- mercury indium sulfide (HgIn₂S₄) (I4̄): DFT (PBEsol) unit cell volume 353.5 Å³, number of atoms in the cell 14, volume per atom 25.25 Å³